Simulation summary

SmPtGe (Pnma) by DFT-r2SCAN → volume of the unit cell 241.9 Å³, number of atoms in the cell 12
Y2AlSi2 (C2/m) by r2SCAN-L → volume of the unit cell (10 atoms) 201.6 Å³
FLuS (P4/nmm) by PET-OMAD-S+D3(BJ) (machine-learned potential) → unit-cell volume 88.05 Å³, number of atoms in the cell 6
Cl6H2Mn (C2/c) by r2SCAN+U+rVV10 → volume of the unit cell (36 atoms) 769.0 Å³, volume per atom 21.36 Å³
InN2Sc (R-3m) by LAK → volume of the conventional unit cell (hexagonal axes, 12 atoms) 148.0 Å³
D03 Co3Fe by DFT-PBE → conventional cell volume (16 atoms) 179.8 Å³, volume per atom 11.24 Å³
AlB3In2N6 (P-6) by PET-OMAD-S+D3(BJ) (machine-learned potential) → cell volume (12 atoms) 147.6 Å³
cubic Lu2O3 by DFT-r2SCAN → conventional cell volume (Z = 16) 1111 Å³, volume per atom 13.89 Å³